C12H10CoN6O6 (space group P21/c) by r2SCAN+rVV10 -> magnetisation 0.10 T
Ba$_3$BrInSe$_4$ (space group I4/mcm, tetragonal), hydrogen in an interstitial position, under the most favorable growth conditions for the defect by r2SCAN+rVV10 with HSE06 band edges -> formation energy with Fermi level at valence band top (charge +1) 0.03 eV, formation energy with Fermi level at valence band top (charge 0) 2.67 eV, formation energy with Fermi level at valence band top (charge -1) 3.96 eV
O$_9$Ti$_2$V$_4$ (space group P-3c1, trigonal) by hybrid DFT (HSE06) -> largest atomic moment 1.93 μB, magnetisation 0.00 T, lead of parallel spins over the best other order -102 meV per magnetic atom
CaI$_4$Yb (space group P2/m, monoclinic) by r2SCAN+rVV10 -> electron mass (at 4° from a) 0.52 m_e, electron mass (along b) 0.53 m_e, electron mass (at 4° from the normal to the ab plane) 0.84 m_e
FeIrRuTa (space group Pmmm, orthorhombic) by DFT (r2SCAN) -> mean Bader basin volume (Ta) 12.1 Å³, mean Bader basin volume (Fe) 10.6 Å³, mean Bader basin volume (Ru) 16.0 Å³, mean Bader basin volume (Ir) 18.7 Å³
Cd3Se2S (space group Cc) by r2SCAN + spin-orbit coupling -> undoped Seebeck coefficient (600 K) -722 μV/K, undoped Seebeck coefficient (900 K) -471 μV/K
ScCrV2O6 (space group P1) by r2SCAN+U and HSE06 -> strongest infrared line 479 cm-1, strongest infrared line's intensity 1645 km/mol, total infrared intensity 10323 km/mol, highest polar longitudinal frequency 756 cm-1
Cu$_3$Mg$_9$Sr (space group C2/m, monoclinic) by DFT (r2SCAN) -> electrons per atom (filled shells, Cu 3d) 9.9, band centre from the Fermi level (filled shells, Cu 3d) -3.00 eV
Y6InBiCO (space group F-43m) by SCAN -> volume 23 Å³ per atom
FeLiMnO$_4$ (space group Imma, orthorhombic), at 300 kelvin by r2SCAN+U -> lattice thermal conductivity 20 W/(m K), isotopically pure lattice thermal conductivity 20 W/(m K), lattice thermal conductivity in 100 nm grains 9.8 W/(m K), lattice thermal diffusivity 6.6 mm²/s, isochoric heat capacity 2.98 MJ/(m³ K), heat capacity weighted anharmonic linewidth percent of frequency 1.1
Y5SiS4 (space group I4/m) by DFT (r2SCAN) -> mean Bader charge (Y) 1.75 e, mean Bader charge (Si) -2.21 e, mean Bader charge (S) -1.64 e
Fe7Au (space group P4/mmm), (001) surface by DFT (r2SCAN) -> work function 4.7 eV
I$_4$LiPa (space group C2/m, monoclinic) by r2SCAN+rVV10 -> energy above hull 38 meV/atom, cohesive energy 3.55 eV/atom, density 5.53 g/cm³, formation energy with spin-orbit coupling -1.138 eV/atom
RhGa5 (space group I4/mcm) by DFT (r2SCAN) (remark: metallic, and in good metals electrons carry most of the heat) -> electronic thermal conductivity by Wiedemann Franz at 300 K 11 W/(m K), bulk over shear modulus 3.00, longitudinal sound speed 4.32 km/s, transverse sound speed 2.08 km/s, mean sound speed 2.33 km/s, Debye temperature 272 K, minimum lattice thermal conductivity 0.72 W/(m K)
Pd$_2$Y$_4$Zn$_5$ (space group P2/m, monoclinic) by DFT (r2SCAN) -> nearest neighbours (Zn–Zn) 2.59 Å, nearest neighbours (Pd–Zn) 2.70 Å, nearest neighbours (Y–Pd) 2.82 Å
Au$_2$MgSnSr (space group I-4m2, tetragonal) by PET-MAD-S 1.6 (machine-learned potential) -> lowest optical phonon at the zone centre (negative if imaginary) 60.63 cm⁻¹
CoO (space group Pm-3n, cubic) by r2SCAN+U -> bulk modulus 116 GPa; vs experiment: CoO (Fm-3m): bulk modulus 180 GPa
Al$_2$Ca$_3$Cu$_9$ (space group Immm, orthorhombic) by DFT (r2SCAN) -> states at the Fermi level 0.42 per eV per atom
2H-CuScO2 (space group P63/mmc) by DFT (r2SCAN) -> mean Bader charge (Cu) 0.58 e, mean Bader charge (Sc) 2.09 e, mean Bader charge (O) -1.34 e
BiNbO4 (space group Cmc21) by MS0 -> onset of strong absorption (10 per μm) 3.572 eV, reflectance at 589 nm 20.47 %, refractive index at 589 nm 2.653, extinction coefficient at 589 nm 0.000, refractive index at 193 nm 1.856, extinction coefficient at 193 nm 1.757
Cs$_3$HoNd$_2$O$_6$ (space group C2/m, monoclinic) by DFT (r2SCAN) -> electron effective mass 0.50 electron masses
largely disordered Au$_3$Zr–a-Al$_2$O$_3$ interface, with 2 interfacial O atoms per nm² by r2SCAN with HSE06 band edges (remark: a learned potential made the glass; doubtful) -> hole barrier 4.373 eV
CsLiTlBr3 (space group P21/m) by r2SCAN+rVV10 -> mean Bader charge (Cs) 0.84 e, mean Bader charge (Li) 0.90 e, mean Bader charge (Tl) 0.67 e, mean Bader charge (Br) -0.80 e
O$_4$SnZr (space group P2/c, monoclinic) by DFT (r2SCAN) -> density 6.21 g/cm³, energy above competing phases 40 meV/atom